Computed values

- ferroelectric LiNbO3 (R3c): r²SCAN cell volume (hexagonal axes, 30 atoms) 317.4 Å³
- PbSnO3 (Fd-3m): PET-MAD-S 1.6 (machine-learned potential) cell volume 1201 Å³, number of formula units Z 16
- Ba3CaBr8 (barium calcium bromide) (Pm-3m): PET-MAD-S 1.6+D3(BJ) (machine-learned potential) cell volume (12 atoms) 426.2 Å³, volume per atom 35.52 Å³
- VMoS5 (vanadium molybdenum sulfide) (I4mm): GGA-PBE cell volume (14 atoms) 427.5 Å³, volume per atom 30.53 Å³
- BaB4S7 (Pmn21): HSE cell volume 398.2 Å³, number of formula units Z 2
- HfZrO4 (hafnium zirconium oxide) (Pc): MACE-MPA-0 (machine-learned potential) cell volume 138.5 Å³, number of atoms in the cell 12, volume per atom 11.54 Å³
- Br2ICl (C2/m): vdW-DF cell volume (Z = 4) 612.2 Å³
- MgAg5Al4 (P4/mmm): r²SCAN (remark: doubtful: it relaxed to a cell whose proportions differ from the given one's by over 8%) cell volume (10 atoms) 165.3 Å³, volume per atom 16.53 Å³